According to DFT-r2SCAN, Zr4Nb4Ni (space group I4/mmm, No. 139) has a cell volume V of 344.7 Å³ and a number of atoms in the cell of 18.

According to DFT (LDA), ScTi6Mo (space group P-6m2, No. 187) has a cell volume V (8 atoms) of 131.4 Å³ and a volume per atom of 16.43 Å³.

At the AM05 level, Ba2TiSnO6 (space group Fm-3m) shows a cell volume V (Z = 4) of 539.9 Å³ and a volume per atom of 13.50 Å³.

At the DFT-PBEsol level, Co3Zn (space group Imm2, No. 44) shows a cell volume V of 87.34 Å³ and a number of atoms in the cell of 8.

According to B3LYP, Li2MgAlBTe5 (space group C2221) has a cell volume V of 1171 Å³ and a number of formula units Z of 4.

At the DFT-PBEsol level, NbMo2CN2 (space group Amm2, No. 38) shows a cell volume V of 122.6 Å³, a number of formula units Z of 2 and a volume per atom of 10.21 Å³.

According to DFT-r2SCAN, CaCO3 (space group P212121) has a cell volume V (20 atoms) of 243.8 Å³ and a volume per atom of 12.19 Å³.

At the DFT-PBEsol level, Cd3Hg3Zn2Se8 (space group Cmm2, No. 35) shows a cell volume V (32 atoms) of 857.9 Å³.

At the DFT-r2SCAN level, La2Ni4Zn5 (space group Fmmm) shows a cell volume V (Z = 4) of 737.4 Å³.

At the DFT-PBE level, CoCuGe2 (space group Pmn21, No. 31) shows a cell volume V (8 atoms) of 113.3 Å³.

According to DFT-PBEsol, AuRhTe2 (space group R-3m, No. 166) has a cell volume V (hexagonal axes) of 316.2 Å³ and a number of atoms in the cell of 12.

At the B1WC level, Au2ZnSiTe4 (space group I-4) shows a cell volume V of 452.3 Å³, a number of atoms in the cell of 16 and a volume per atom of 28.27 Å³.

At the DFT-PBEsol level, aktashite (Cu6Hg3As4S12) shows a cell volume V (hexagonal axes, 75 atoms) of 1488 Å³ and a volume per atom of 19.84 Å³.

At the DFT (LDA) level, B2NAs (space group P-6m2, No. 187) shows a cell volume V (4 atoms) of 51.14 Å³.

At the r²SCAN+rVV10 level, Bi2HgO4 (space group C2/m, No. 12) shows a cell volume V (28 atoms) of 458.9 Å³ and a volume per atom of 16.39 Å³.

According to DFT-PBEsol, Cu6Ag4ZnCd (space group Amm2, No. 38) has a cell volume V of 337.1 Å³ and a number of atoms in the cell of 24.

According to rev-vdW-DF2, Ge2STeSe2 (space group Cm) has a cell volume V (12 atoms) of 367.3 Å³.

At the DFT-HSE06 level, MgLa3O (space group Pmmm) shows a cell volume V of 138.1 Å³, a number of formula units Z of 1 and a volume per atom of 27.62 Å³.

At the DFT-r2SCAN level, TaRu5Si4 (space group P4/mmm, No. 123) shows a cell volume V of 130.0 Å³, a number of atoms in the cell of 10 and a volume per atom of 13.00 Å³.

According to GFN1-xTB (tight binding), Pb5CdTe6 (space group C2/m) has a cell volume V (24 atoms) of 721.3 Å³.

At the DFT-PBEsol level, Nb5Se2S2 (space group C2/m, No. 12) shows a cell volume V (Z = 2) of 313.9 Å³.

At the DFT-PBEsol level, CsCa2Cu9As5 (space group P-6m2, No. 187) shows a cell volume V of 298.9 Å³ and a number of atoms in the cell of 17.

At the r²SCAN+rVV10 level, ZrMoTe4 (space group P-6m2) shows a cell volume V of 169.5 Å³, a number of atoms in the cell of 6 and a volume per atom of 28.25 Å³.

According to vdW-DF-cx, TlSe-type InGaSe2 (space group I4/mcm) has a cell volume V of 395.6 Å³ and a number of atoms in the cell of 16.

According to r²SCAN+D4, NbSeBr (space group C2/m, No. 12) has a cell volume V (12 atoms) of 297.4 Å³.

According to optB86b-vdW, Ti3C2N (space group I4/mmm) has a cell volume V (Z = 2) of 118.3 Å³.

At the DFT-PBE level, delafossite PdCoO2 (space group R-3m, No. 166) shows a cell volume V (hexagonal axes, Z = 3) of 126.9 Å³.

At the vdW-DF3-opt2 level, In2GaSb3 (space group Imm2) shows a cell volume V (12 atoms) of 400.4 Å³.

According to MACE-MPA-0 (machine-learned potential), Pt5SbSi (space group P4/mmm, No. 123) has a cell volume V (7 atoms) of 114.8 Å³.

According to DFT-r2SCAN, PrAuGa2 (space group R-3m, No. 166) has a cell volume V (hexagonal axes) of 731.9 Å³ and a number of formula units Z of 9.

According to r²SCAN+U, AgMnFeO4 (space group P2/m, No. 10) has a cell volume V of 91.91 Å³ and a number of atoms in the cell of 7.

According to r²SCAN+D3(BJ)-ATM, B7P2Bi3Sb2 (space group R3m, No. 160) has a cell volume V (hexagonal axes) of 717.5 Å³ and a number of formula units Z of 3.